First-principles data

When Ba2BiScO6 (Fm-3m, No. 225) is calculated with r2SCAN meta-GGA, the formation energy is -2.68 eV per atom.